First-principles data

Q: What does r²SCAN give for a 2D sheet of As4S3Te3 (in-plane strain: -3%, biaxial)?
A: The theoretical minimum vertical band gap is 1.114 eV.

Task: estimate the evGW@r2SCAN result for MgSiPAs (I212121, #24).
Answer: theoretical minimum vertical band gap 2.100 eV

Q: What does GGA-PBEsol give for KYS2 (R-3m, #166)?
A: The theoretical minimum vertical band gap is 2.877 eV.

Task: estimate the r²SCAN result for BeCdZn2Se4 (R3m, #160) (in the unit cell of BeCdZn2S4).
Answer: theoretical minimum vertical band gap 2.007 eV

Q: What does HSE give for SrHgC2O6 (R-3, #148)?
A: The theoretical minimum vertical band gap is 4.470 eV.

Task: estimate the AM05 result for CdB2O4 (Cccm, #66) (-1.6% [100] uniaxial strain).
Answer: theoretical minimum vertical band gap 3.105 eV

Task: estimate the PBEsol+D3 result for Au2CdSiSe2Te2 (C2).
Answer: theoretical minimum vertical band gap 0.661 eV

Q: What does HSE give for ZnIn2SnO6 (R3, #146)?
A: The theoretical minimum vertical band gap is 3.002 eV.